calcium bismuth arsenide (Ca<sub>6</sub>Bi<sub>3</sub>As) [P2<sub>1</sub>/c, monoclinic]; r²SCAN shifted to the HSE06 gap + SOC; calculated absorption onset relative to the band gap: 0.27 eV; direct optical absorption onset E<sub>onset</sub> at 10 μm⁻¹: 1.54 eV; linear absorption coefficient (direct transitions, 589 nm): 29 per μm; theoretical maximum power conversion efficiency of a 0.5 μm thick solar cell from direct absorption: 21.8 %
2H-YCuO<sub>2</sub>, Cu interstitial migration, ion charge: 1, path: the easiest; r²SCAN on a learned potential's paths; migration energy: 0.34 eV
ZnF<sub>2</sub> (110) covered by Os (0001); r²SCAN+rVV10 with HSE06 band edges; Schottky barrier to the conduction band: 1.82 eV
Ca2Mg3Zn4 [Cmce]; r²SCAN; colour parameter L*: 89; colour parameter a*: -1; CIE 1976 b* coordinate: 7; C*: 7
CuHgF4 [I4/mcm]; r²SCAN; E(VB) − E(VB−1) in the spin channel of the valence-band maximum: 0.00 eV
silver manganese chloride (AgMn<sub>2</sub>Cl<sub>6</sub>) [P-31m, trigonal]; r²SCAN+U; heat of formation: -1.25 eV atom⁻¹
copper titanium selenide (Cu<sub>2</sub>TiSe<sub>3</sub>) [C2/m, monoclinic], Se monovacancy, 4i site at (0.42, 0, 0.64); r²SCAN with HSE06 band edges; charge-state transition level (+/2+) referenced to the VBM: 0.40 eV; charge-state transition level (+/2+) under the CBM: 0.44 eV; charge-state transition level (0/+) referenced to the VBM: 0.65 eV; charge-state transition level (0/+) under the CBM: 0.19 eV; charge-state transition level (-/0) referenced to the VBM: 0.76 eV; charge-state transition level (-/0) under the CBM: 0.08 eV
HgNb2S4 [R-3m], (0001) surface; r²SCAN+rVV10; E<sub>vac</sub> − E<sub>F</sub>: 6.11 eV
strontium calcium tin oxide (SrCa<sub>2</sub>SnO) [P4/mmm, tetragonal]; r²SCAN; mean Bader basin volume V<sub>Bader</sub> of Sr: 19.0 Å^3; mean Bader basin volume V<sub>Bader</sub> of Ca: 15.0 Å^3; mean Bader basin volume V<sub>Bader</sub> of Sn: 54.6 Å^3; mean Bader basin volume V<sub>Bader</sub> of O: 16.6 Å^3
Al1 Cu2 Ga1 S2 Se2 [C2, monoclinic]; r²SCAN + SOC; intrinsic thermopower at 900 K: -558 μV K⁻¹
V4Ru5Pd [P4/mmm]; r²SCAN; ħω_p (intraband, unscreened): 3.87 eV; minimum unscreened ħω_p over polarizations: 2.14 eV; lowest plasmon energy: 10.68 eV; solar absorptance of an opaque sample: 34 %; luminous transmittance T<sub>lum</sub> for a 10 nm thin film: 10 %; hyperbolic bandwidth: 0.00 eV
scandium copper germanide (ScCu<sub>2</sub>Ge<sub>2</sub>) [P4/nmm, tetragonal]; r²SCAN; Re ε<sub>r</sub> at 633 nm wavelength: -5.2; Im(ε) at 633 nm: 29
intermetallic SrCaSn [F-43m, cubic]; GGA-PBEsol; compression modulus: 30 GPa
CH3CoNa3O7P2 [P21/m, monoclinic]; r²SCAN+rVV10; magnetic transition temperature (MFA): 110 K; paramagnetic Curie temperature θ<sub>p</sub>: -108 K; bandwidth of the spin-wave dispersion: 19 meV; maximum magnon velocity: 11 km s⁻¹
WAlO4 [Cmmm], -4.5% uniaxial strain along [001], other dimensions held; r²SCAN; minimum optical phonon frequency ω<sub>min</sub> at the Γ point (imaginary modes negative): 126.2 cm^-1
silver zinc fluoride (AgZnF<sub>4</sub>) [P2<sub>1</sub>/c, monoclinic]; r²SCAN; dω/dP of the highest-frequency phonon: 6.2 cm-1/GPa; Gruneisen parameter of the highest phonon mode: 1.01; modulus of volume elasticity: 82 GPa
2H-WTe<sub>2</sub> [P6<sub>3</sub>/mmc, hexagonal], at T = 600 K; r²SCAN+rVV10; median group speed of heat-carrying modes in the direction of best heat conduction: 1.7 km s⁻¹; τ<sub>median</sub> of heat carriers along the axis of largest κ: 22 ps
Ni2(SeO3)(SeO4) [Cm]; r²SCAN+U+rVV10; energy above the ground-state hull: 147 meV per atom; crystallographic density D<sub>x</sub>: 3.78 g/cc
intermetallic Fe<sub>3</sub>Co [R-3m, rhombohedral]; r²SCAN; compression modulus: 195 GPa
Tb7PtI12 [R-3]; r²SCAN+rVV10; electron effective mass for density of states calculations: 0.82 m_0; effective density of states in the conduction band at 300 K: 1.9e+19 cm⁻³; energy offset of the next same-spin conduction band: 0.10 eV; effective mass of holes: 5.5 m_0; m<sub>h</sub>* (DOS): 4.5 m_0; N<sub>v</sub> at 300 K: 2.4e+20 cm⁻³
intermetallic EuPdAu<sub>4</sub> [R3m, rhombohedral]; HSE; calculated electronic band gap: 0.00 eV
Li4FeW2SbO12 [P1]; HSE; calculated band-gap energy (incl. SOC): 3.31 eV
intermetallic Ca<sub>4</sub>In<sub>5</sub>Ga<sub>2</sub> [P2/m, monoclinic]; r²SCAN; Ca 3d projected DOS at the Fermi level (states/eV per Ca atom): 0.40; In 5s projected DOS at the Fermi level (states/eV per In atom): 0.053; In 5p projected DOS at the Fermi level (states/eV per In atom): 0.44; Ga 4s projected DOS at the Fermi level (states/eV per Ga atom): 0.049; Ga 4p projected DOS at the Fermi level (states/eV per Ga atom): 0.49
CoPt3O6 [Cmmm], at 4 GPa; r²SCAN+rVV10 (remark: not the ground state); net spin moment: 0.30 μ_B/atom
intermetallic BaInGa [P4/nmm, tetragonal]; r²SCAN; Im ε<sub>inter</sub> at ħω = 3 eV: 15; Im ε<sub>inter</sub> at ħω = 5 eV: 4.1
Zr2Ni2InSb [Pm]; r²SCAN; energy above the ground-state hull: 18 meV per atom; E<sub>coh</sub> per atom: 4.97 eV atom⁻¹; crystallographic density D<sub>x</sub>: 7.80 g/cc; formation energy per atom including spin-orbit coupling: -0.703 eV atom⁻¹
intermetallic CuAuZn<sub>2</sub> [Pmmn, orthorhombic]; r²SCAN; absolute value of eQV_zz/h at the zinc nucleus: 1.12 MHz; position of the highest-frequency peak in the zinc NQR spectrum: 0.328 MHz
BaAg<sub>5</sub> (0001)/Zn (0001) interface; r²SCAN+rVV10; interface separation energy: 1.57 J m-2; smallest cross-interface atomic separation: 2.58 Å; contact potential difference Φ(BaAg<sub>5</sub>) − Φ(Zn): -0.03 eV
magnesium cobalt hydride (MgCoH<sub>3</sub>) [Pm-3m, cubic]; r²SCAN; net spin moment: 0.00 μ_B/atom
magnesium zinc selenide (Mg<sub>3</sub>ZnSe<sub>4</sub>) [P-43m, cubic]; r²SCAN+rVV10; elastic stiffness C11: 69.2 GPa; elastic stiffness C12: 47.0 GPa; elastic stiffness C44: 27.7 GPa
intermetallic Y<sub>2</sub>Rh<sub>2</sub>In [Immm, orthorhombic]; PET-OMat-S (machine-learned potential); compression modulus: 98 GPa
ZnZr6N3 [P21/m]; r²SCAN; plasma frequency ω<sub>p</sub>: 2.35 eV; rms Fermi velocity ⟨v_F²⟩^(1/2): 2.72 ×10⁵ m/s; λ × ρ<sub>0</sub>: 26.8 ×10⁻¹⁶ Ω m²; lowest Drude plasma frequency: 1.59 eV; maximum plasma frequency: 3.17 eV; best-axis ρλ: 16.0 ×10⁻¹⁶ Ω m²